Calculated properties

CaIr4Si3 (space group P4/mmm) was studied in r²SCAN, where its density of states at the Fermi level equals 0.33 per eV per atom.
MgPtCuIn (space group F-43m) was studied in r²SCAN, where its density of states at the Fermi level equals 0.28 per eV per atom.
BaGa₂Sb₂ (space group R-3m) was studied in r²SCAN+rVV10, where its density of states at the Fermi level equals 0.006 per eV per atom.
La₅AgBi₃ (space group P6₃/mcm) was studied in r²SCAN+rVV10, where its density of states at the Fermi level equals 0.92 per eV per atom.
Within r²SCAN, Ca₃Hf₂ZrP₆ (space group C2/m) is found to have a density of states at the Fermi level of 0.11 per eV per atom.
Within r²SCAN, TiNbMo₂ (space group Fm-3m) is found to have a density of states at the Fermi level of 1.13 per eV per atom.
Ca₂SbSe (space group C2/m) was studied in r²SCAN+rVV10, where its density of states at the Fermi level equals 0.29 per eV per atom.
gallium bismide (space group Fmmm) was studied in r²SCAN+rVV10, where its density of states at the Fermi level equals 0.42 per eV per atom.
Ba2Au6GaAl (space group C2/m) was studied in r²SCAN, where its density of states at the Fermi level equals 0.34 per eV per atom.
Within r²SCAN, FeNi₁₂Sn₃ (space group P4/mmm) is found to have a density of states at the Fermi level of 0.45 per eV per atom.
Within r²SCAN, CrZnAl₂ (space group P4/mmm) is found to have a density of states at the Fermi level of 0.33 per eV per atom.
Within r²SCAN, LaNiRh (space group Imma) is found to have a density of states at the Fermi level of 0.65 per eV per atom.
Within r²SCAN, TiPtSi (space group P21/m) is found to have a density of states at the Fermi level of 0.37 per eV per atom.
ordered Ba₀.₇₅Ca₀.₂₅B₆ (space group P4/mmm) was studied in r²SCAN, where its density of states at the Fermi level equals 0.011 per eV per atom.
Within r²SCAN, BaSrPt₈B₂ (space group P6/mmm) is found to have a density of states at the Fermi level of 0.43 per eV per atom.
Within r²SCAN, tetragonal triuranium silicide is found to have a density of states at the Fermi level of 1.56 per eV per atom.